Simulation summary

We ran PBEsol+DMFT on WMoGe4 [Cmmm] and found that its Sommerfeld coefficient γ is 3.186 mJ/(mol K²).
When NiCo2Si3P6 [C2] is calculated with PBEsol+DMFT, the Sommerfeld coefficient γ is 17.88 mJ/(mol K²).
When MnAcBaO4 [I4mm] is calculated with r2SCAN+U, the formation energy relative to the convex hull is 12 meV atom⁻¹, the total DOS at the Fermi energy is 0.13 per eV per atom, the γ_bare is 2.10 mJ/(mol K²), the mass per unit volume is 7.68 g cm⁻³ and the ΔHf (incl. SOC) is -2.968 eV atom⁻¹.
We ran r2SCAN meta-GGA on Ni14GeSb [P4/mmm] and found that its formation energy relative to the convex hull is 53 meV atom⁻¹, its cohesive energy of the solid is 4.51 eV atom⁻¹, its total DOS at the Fermi energy is 1.02 per eV per atom, its γ_bare is 38.6 mJ/(mol K²), its mass per unit volume is 9.40 g cm⁻³ and its ΔHf (incl. SOC) is -0.039 eV atom⁻¹.
When Ni14MnNb [P4/mmm] is calculated with r2SCAN meta-GGA, the formation energy relative to the convex hull is 45 meV atom⁻¹, the cohesive energy of the solid is 4.75 eV atom⁻¹, the total DOS at the Fermi energy is 1.11 per eV per atom, the γ_bare is 41.8 mJ/(mol K²) and the mass per unit volume is 9.06 g cm⁻³.
When La8FeCu2 [C2/m] is calculated with r2SCAN meta-GGA, the formation energy relative to the convex hull is 116 meV atom⁻¹, the cohesive energy of the solid is 3.94 eV atom⁻¹, the total DOS at the Fermi energy is 0.92 per eV per atom, the γ_bare is 23.8 mJ/(mol K²) and the mass per unit volume is 6.25 g cm⁻³.
We ran r2SCAN meta-GGA on Rh8Ba3B6 [Fmmm] and found that its formation energy relative to the convex hull is 0.0 meV atom⁻¹, its cohesive energy of the solid is 5.63 eV atom⁻¹, its total DOS at the Fermi energy is 0.27 per eV per atom, its γ_bare is 10.9 mJ/(mol K²) and its mass per unit volume is 8.65 g cm⁻³.
When Y2La2Ca7O9 [I4/mmm] is calculated with r2SCAN, harmonic, the ω_upper/ω_lower of the lowest phonon gap (r2SCAN, 1 if none) is 1, the zero-point energy (ZPE) calculated with r2SCAN is 48.5 meV atom⁻¹ and the S_vib(298 K, r2SCAN) is 490 J/(mol K).
When IrRh [P-3m1] is calculated with PBEsol+DMFT, the Sommerfeld coefficient γ is 7.638 mJ/(mol K²).
We ran PBEsol+DMFT on Pt3Co2 [R-3m] and found that its Sommerfeld coefficient γ is 89.10 mJ/(mol K²).
When WV4Zr [F-43m] (external pressure of 3 GPa) is calculated with PBEsol+DMFT, the Sommerfeld coefficient γ is 30.066 mJ/(mol K²).
We ran r2SCAN+rVV10 on Au2ZnGeTe4 [I-42m] and found that its formation energy relative to the convex hull is 99 meV atom⁻¹, its cohesive energy of the solid is 3.02 eV atom⁻¹, its total DOS at the Fermi energy is 0.11 per eV per atom, its γ_bare is 2.16 mJ/(mol K²), its mass per unit volume is 7.32 g cm⁻³ and its ΔHf (incl. SOC) is -0.086 eV atom⁻¹.
When MnAgK2Cl6 [C2/m] is calculated with r2SCAN+U+rVV10, the formation energy relative to the convex hull is 4 meV atom⁻¹, the total DOS at the Fermi energy is 0.12 per eV per atom, the γ_bare is 2.8 mJ/(mol K²) and the mass per unit volume is 3.06 g cm⁻³.
When Al3GaSc2 [Fmmm] is calculated with r2SCAN meta-GGA, the formation energy relative to the convex hull is 33 meV atom⁻¹, the cohesive energy of the solid is 4.15 eV atom⁻¹, the total DOS at the Fermi energy is 0.35 per eV per atom, the γ_bare is 4.92 mJ/(mol K²) and the mass per unit volume is 3.71 g cm⁻³.
We ran r2SCAN meta-GGA on PtYSi3 [I4mm] and found that its formation energy relative to the convex hull is 75 meV atom⁻¹, its cohesive energy of the solid is 5.52 eV atom⁻¹, its total DOS at the Fermi energy is 0.29 per eV per atom, its γ_bare is 3.45 mJ/(mol K²), its mass per unit volume is 7.08 g cm⁻³ and its ΔHf (incl. SOC) is -0.761 eV atom⁻¹.
When Au4Ca3Ge4 [Immm] is calculated with r2SCAN meta-GGA, the formation energy relative to the convex hull is 49 meV atom⁻¹, the cohesive energy of the solid is 3.83 eV atom⁻¹, the total DOS at the Fermi energy is 0.42 per eV per atom, the γ_bare is 10.8 mJ/(mol K²), the mass per unit volume is 8.35 g cm⁻³ and the ΔHf (incl. SOC) is -0.624 eV atom⁻¹.
We ran r2SCAN meta-GGA on Ba2Si (dibarium silicide) [Fm-3m] and found that its 50 K vibrational entropy is 30.9 J/(mol K), its 100 K vibrational entropy is 67.5 J/(mol K), its 200 K vibrational entropy is 114.0 J/(mol K), its 298 K vibrational entropy is 142.8 J/(mol K), its 600 K vibrational entropy is 194.4 J/(mol K) and its 1000 K vibrational entropy is 232.5 J/(mol K).
We ran r2SCAN meta-GGA on Al4Pt4Sr3 [Cmcm] and found that its formation energy relative to the convex hull is 21 meV atom⁻¹, its cohesive energy of the solid is 4.84 eV atom⁻¹, its total DOS at the Fermi energy is 0.48 per eV per atom, its γ_bare is 12.5 mJ/(mol K²), its mass per unit volume is 7.79 g cm⁻³ and its ΔHf (incl. SOC) is -0.961 eV atom⁻¹.
We ran r2SCAN+U on Co3Cs4F10 [P-1] and found that its 50 K vibrational entropy is 85 J/(mol K), its 100 K vibrational entropy is 216 J/(mol K), its 200 K vibrational entropy is 423 J/(mol K), its 298 K vibrational entropy is 571 J/(mol K), its 600 K vibrational entropy is 853 J/(mol K) and its 1000 K vibrational entropy is 1066 J/(mol K).
We ran r2SCAN meta-GGA on Ni3BaP3 [Pm-3n] and found that its formation energy relative to the convex hull is 82 meV atom⁻¹, its cohesive energy of the solid is 4.46 eV atom⁻¹, its total DOS at the Fermi energy is 0.68 per eV per atom, its γ_bare is 11.13 mJ/(mol K²) and its mass per unit volume is 5.56 g cm⁻³.
When cooperite (platinum monosulfide) (PtS) is calculated with DFT (PBEsol), the linear CTE α_avg (300 K) is 3.345 ×10⁻⁶ K⁻¹, the Grüneisen coefficient at a temperature of 300 K is 0.712, the constant-pressure heat capacity at 300 K is 43.16 J/(mol K) and the entropy at 298.15 K is 56.32 J/(mol K). Measurements on it find a heat capacity of 10.37 cal/(mol K) (298 K) and a standard entropy of 55.1 J/(mol K) (298 K).
When Ta2VIr [Fm-3m] is calculated with r2SCAN meta-GGA, the formation energy relative to the convex hull is 114 meV atom⁻¹, the cohesive energy of the solid is 7.36 eV atom⁻¹, the total DOS at the Fermi energy is 0.28 per eV per atom, the γ_bare is 2.64 mJ/(mol K²), the mass per unit volume is 16.02 g cm⁻³ and the ΔHf (incl. SOC) is -0.462 eV atom⁻¹.
We ran r2SCAN meta-GGA on Ru5Ti2GeB2 [P4/mbm] and found that its formation energy relative to the convex hull is 0.0 meV atom⁻¹, its cohesive energy of the solid is 6.36 eV atom⁻¹, its total DOS at the Fermi energy is 0.44 per eV per atom, its γ_bare is 10.5 mJ/(mol K²) and its mass per unit volume is 9.28 g cm⁻³.
We ran r2SCAN meta-GGA on Tl2Rh3S2 [R-3m] and found that its formation energy relative to the convex hull is 0.0 meV atom⁻¹, its cohesive energy of the solid is 4.18 eV atom⁻¹, its total DOS at the Fermi energy is 0.58 per eV per atom, its γ_bare is 9.52 mJ/(mol K²), its mass per unit volume is 9.87 g cm⁻³ and its ΔHf (incl. SOC) is -0.403 eV atom⁻¹.
When Cu6CaGe2 [P4/mmm] is calculated with r2SCAN meta-GGA, the formation energy relative to the convex hull is 48 meV atom⁻¹, the cohesive energy of the solid is 3.87 eV atom⁻¹, the total DOS at the Fermi energy is 0.28 per eV per atom, the γ_bare is 5.85 mJ/(mol K²) and the mass per unit volume is 7.10 g cm⁻³.
When Pd12TaZr3 [P4/mmm] is calculated with r2SCAN meta-GGA, the formation energy relative to the convex hull is 71 meV atom⁻¹, the cohesive energy of the solid is 5.32 eV atom⁻¹, the total DOS at the Fermi energy is 0.54 per eV per atom, the γ_bare is 20.5 mJ/(mol K²), the mass per unit volume is 11.37 g cm⁻³ and the ΔHf (incl. SOC) is -0.685 eV atom⁻¹.
When BaPd2Si [P63/mmc] is calculated with PBEsol+DMFT, the Sommerfeld coefficient γ is 5.220 mJ/(mol K²).
We ran DFT (PBEsol) on SnV2 [I4/mmm] and found that its min. optical phonon freq. at Γ (imag. as negative) is 180.1 1/cm, its linear CTE α_avg (300 K) is 8.593 ×10⁻⁶ K⁻¹, its CTE perpendicular to c at 300 K is 7.889 ×10⁻⁶ K⁻¹, its linear thermal expansion coefficient parallel to the c axis at 300 K is 10.00 ×10⁻⁶ K⁻¹, its Grüneisen coefficient at a temperature of 300 K is 1.652 and its constant-pressure heat capacity at 300 K is 71.10 J/(mol K).
We ran r2SCAN meta-GGA on Rh3Y7 [P63mc] and found that its formation energy relative to the convex hull is 6 meV atom⁻¹, its cohesive energy of the solid is 5.12 eV atom⁻¹, its total DOS at the Fermi energy is 0.62 per eV per atom, its γ_bare is 14.5 mJ/(mol K²) and its mass per unit volume is 5.94 g cm⁻³.
When Zr2V3Ni [P63/mmc] is calculated with r2SCAN meta-GGA, the formation energy relative to the convex hull is 27 meV atom⁻¹, the cohesive energy of the solid is 5.13 eV atom⁻¹, the total DOS at the Fermi energy is 0.78 per eV per atom, the γ_bare is 11.04 mJ/(mol K²) and the mass per unit volume is 6.85 g cm⁻³.
We ran PBEsol+DMFT on MoTe2 [P21/m] and found that its Sommerfeld coefficient γ is 2.706 mJ/(mol K²).
We ran PBEsol+DMFT on Ag4TiSc [P4/mmm] (in the ScTiCu4 lattice) and found that its Sommerfeld coefficient γ is 15.000 mJ/(mol K²).